DFT results

When Ti4N5 in C2/m, no. 12 (spin-orbit: if heavy) is calculated with r²SCAN, the phonon-limited resistivity along the most conductive direction at 300 K is 42.72 micro-ohm cm, the ratio of the resistivity along the least conductive direction to that along the most conductive is 1.76, the phonon contribution to the resistivity at 77 K from Ziman's formula with the r2SCAN functional and any spin-orbit coupling (SOC) correction is 3.46 micro-ohm cm, the (1/ρ)(dρ/dT) of the phonon-limited resistivity at 300 K in r2SCAN with any SOC correction is 0.476 % per K, the Drude relaxation time at 300 K (r2SCAN, with any spin-orbit correction) is 9.7 fs and the unscreened free-carrier plasma energy (r2SCAN meta-GGA, any SOC correction included) is 3.00 eV.